At the r2SCAN level, Ni4Pt4Ga (I4/mmm, #139) shows a unit cell volume (Z = 2) of 235.4 Å³. At the r2SCAN level, ZnSc5GaAl4O16 (P21/m) shows a unit-cell volume (54 atoms) of 571.9 Å³. At the PBEsol level, HgZnSe2 (P3m1) shows a cell volume V of 101.9 Å³ and a number of formula units Z of 1. According to r2SCAN+rVV10, δ-Er2S3 has a unit cell volume of 683.4 Å³, a number of atoms in the cell of 30 and a volume per atom of 22.78 Å³. At the HSE06 level, Ba2PbV6O18 (C222, #21) shows a unit cell volume of 839.6 Å³ and a number of formula units Z of 2. At the r2SCAN level, MgZn2-type CaCd2 shows a unit-cell volume of 298.2 Å³ and a number of formula units Z of 4. According to MACE-MPA-0 (machine-learned potential), Co2NiAl5 (R-3m, #166) has a unit cell volume (hexagonal axes) of 334.8 Å³ and a number of atoms in the cell of 24. At the r2SCAN level, AcOsSi (P4/nmm, #129) shows a cell volume (6 atoms) of 142.8 Å³ and a volume per atom of 23.80 Å³.